Tl2Cu2SnS4 [Ibam]
functional: SCAN
volume of the unit cell: 821.2 Å³
number of atoms in the cell: 36